Computed values

1. Nb2CoGa3 in P63/mmc: r²SCAN cell volume 174.7 Å³, number of atoms in the cell 12